- NaLi5Sn2 (P4/mmm): r2SCAN mass per unit volume 3.20 g/cm^3, decomposition energy ΔEd (compound minus competing phases) 28 meV/atom, cohesive energy Ec 2.31 eV/atom, DOS at EF 0.38 per eV per atom
- SnTe (tin telluride) (R-3m): vdW-DF-cx mass per unit volume 6.32 g/cm^3, decomposition energy ΔEd (compound minus competing phases) 66 meV/atom, DOS at EF 0.06 per eV per atom [observed: SnTe (Fm-3m): density = 6.15 g/cm³ (solid at the melting point)]
- Li4OsH6 (R-3c): r2SCAN mass per unit volume 3.80 g/cm^3, decomposition energy ΔEd (compound minus competing phases) -61 meV/atom, cohesive energy Ec 3.06 eV/atom
- monoclinic CuF2 (P21/c): r2SCAN mass per unit volume 4.90 g/cm^3, decomposition energy ΔEd (compound minus competing phases) -197 meV/atom, cohesive energy Ec 3.72 eV/atom [observed: density = 4.85 g/cm³, cohesive energy = 3.55 eV per atom (heats of formation)]
- YP12I3 (P-1): r2SCAN+rVV10 mass per unit volume 3.53 g/cm^3, decomposition energy ΔEd (compound minus competing phases) 33 meV/atom, cohesive energy Ec 3.58 eV/atom
- MnTi4N5 (I4/m): r2SCAN mass per unit volume 5.51 g/cm^3, cohesive energy Ec 6.25 eV/atom, DOS at EF 0.37 per eV per atom
- NaTl2LuF6 (Fm-3m): r2SCAN mass per unit volume 7.17 g/cm^3, decomposition energy ΔEd (compound minus competing phases) 15 meV/atom, cohesive energy Ec 4.59 eV/atom
- VH2 (vanadium dihydride) (I4/mmm): r2SCAN mass per unit volume 4.44 g/cm^3, cohesive energy Ec 3.40 eV/atom, DOS at EF 0.41 per eV per atom [observed: VH2 (Fm-3m): density = 4.55 g/cm³, cohesive energy = 3.42 eV per atom]
- CsLi4GaO4 (C2): r2SCAN mass per unit volume 4.10 g/cm^3, cohesive energy Ec 4.04 eV/atom
- LiB2CN (Pbcm): r2SCAN+rVV10 mass per unit volume 2.13 g/cm^3, decomposition energy ΔEd (compound minus competing phases) 51 meV/atom, cohesive energy Ec 6.13 eV/atom
- ScIn3Cl6 (P21/c), no spin: r2SCAN+rVV10 mass per unit volume 3.58 g/cm^3, cohesive energy Ec 3.61 eV/atom
- Rb2U3O9 (Pmmm): r2SCAN mass per unit volume 6.94 g/cm^3, decomposition energy ΔEd (compound minus competing phases) 34 meV/atom, cohesive energy Ec 6.29 eV/atom
- zinc-blende cadmium sulfide, +1.5% biaxial strain in the (001) plane: PBEsol mass per unit volume 4.803 g/cm^3, nearest-neighbor distance averaged over all atoms 2.532 angstrom, shortest Cd nearest-neighbour distance 2.532 angstrom, maximum first-shell bond length around cadmium 2.532 angstrom, out-of-plane strain normal to (001) -2.275 % [observed: unstrained CdS (cubic, F-43m): density = 4.83 g/cm³ (298 K)]
- Lu2SnTe4 (P2/c): r2SCAN+rVV10 mass per unit volume 7.17 g/cm^3, decomposition energy ΔEd (compound minus competing phases) 61 meV/atom, cohesive energy Ec 4.36 eV/atom
- LiCo2P (Fm-3m): PBE mass per unit volume 6.68 g/cm^3, decomposition energy ΔEd (compound minus competing phases) 81 meV/atom, cohesive energy Ec 4.25 eV/atom, DOS at EF 0.47 per eV per atom
- AgMgInCl6 (P312): optB86b-vdW mass per unit volume 3.51 g/cm^3, decomposition energy ΔEd (compound minus competing phases) 5 meV/atom
- Li2TlBi (Fm-3m): PBE mass per unit volume 7.67 g/cm^3, decomposition energy ΔEd (compound minus competing phases) -8 meV/atom, cohesive energy Ec 2.32 eV/atom, DOS at EF 0.01 per eV per atom
- chalcopyrite-type zinc silicon phosphide: r2SCAN mass per unit volume 3.41 g/cm^3, decomposition energy ΔEd (compound minus competing phases) -156 meV/atom, cohesive energy Ec 3.63 eV/atom [observed: density = 3.39 g/cm³ (X-ray)]
- NaB3O5 (sodium triborate) (P21): r2SCAN+rVV10 mass per unit volume 2.72 g/cm^3, decomposition energy ΔEd (compound minus competing phases) 88 meV/atom, cohesive energy Ec 6.30 eV/atom [observed: (Na2O)0.25(B2O3)0.75 (alloy, amorphous): density = 2.266 g/cm³ (annealed glass, batch composition, Archimedes in kerosene)]
- tavorite LiFe(SO4)F (P-1): r2SCAN+U mass per unit volume 3.24 g/cm^3, decomposition energy ΔEd (compound minus competing phases) 13 meV/atom [observed: density = 3.23 g/cm³ (triclinic)]
- Fe(OH)2F (Cc): r2SCAN mass per unit volume 3.37 g/cm^3, decomposition energy ΔEd (compound minus competing phases) 32 meV/atom, cohesive energy Ec 4.20 eV/atom
- LiTlCuFeSe3 (Pma2): r2SCAN mass per unit volume 5.84 g/cm^3, cohesive energy Ec 3.42 eV/atom
- SrScSb (I4/mmm): r2SCAN+rVV10 mass per unit volume 4.69 g/cm^3, decomposition energy ΔEd (compound minus competing phases) 26 meV/atom, cohesive energy Ec 3.98 eV/atom, DOS at EF 0.65 per eV per atom
- Pd2Be (I4/mmm): r2SCAN mass per unit volume 9.92 g/cm^3, cohesive energy Ec 4.50 eV/atom, DOS at EF 0.30 per eV per atom
- Heusler ScPd2Sn: r2SCAN mass per unit volume 8.94 g/cm^3, cohesive energy Ec 4.76 eV/atom, DOS at EF 0.42 per eV per atom
- TlAlO2 (Fd-3m): r2SCAN mass per unit volume 6.84 g/cm^3, decomposition energy ΔEd (compound minus competing phases) 57 meV/atom, cohesive energy Ec 5.11 eV/atom
- NbAuZn (P63/mmc): r2SCAN mass per unit volume 12.12 g/cm^3, decomposition energy ΔEd (compound minus competing phases) 66 meV/atom, cohesive energy Ec 3.90 eV/atom, DOS at EF 0.62 per eV per atom
- Li3SbO4 (C2/m): r2SCAN mass per unit volume 4.62 g/cm^3, decomposition energy ΔEd (compound minus competing phases) 11 meV/atom, cohesive energy Ec 4.34 eV/atom
- CaH(NH2) (I41md): r2SCAN mass per unit volume 1.54 g/cm^3, cohesive energy Ec 3.41 eV/atom
- LiCrS2 (P-3m1): r2SCAN mass per unit volume 3.25 g/cm^3, decomposition energy ΔEd (compound minus competing phases) -79 meV/atom, cohesive energy Ec 4.04 eV/atom [observed: density = 3.26 g/cm³ (ordered NiAs type, X-ray density, X-ray diffraction)]
- Li2Co3SbO8 (R-3m): r2SCAN+U mass per unit volume 5.38 g/cm^3, decomposition energy ΔEd (compound minus competing phases) 9 meV/atom
- Zr2HgN (P63/mmc): r2SCAN mass per unit volume 9.54 g/cm^3, decomposition energy ΔEd (compound minus competing phases) -34 meV/atom, DOS at EF 0.35 per eV per atom